According to DFT-r2SCAN, Ta₂CoAgCu₄ [P2₁/m] (superlattice with 2/2 periodicity) has a mean distance from Co to its 12 nearest neighbours of 2.613 Å and a mean distance from Ag to its 12 nearest neighbours of 2.750 Å. At the DFT-PBEsol level, Co₂Pt₅Ni₃ [C2/m] shows a mean distance from Co to its 12 nearest neighbours of 2.631 Å.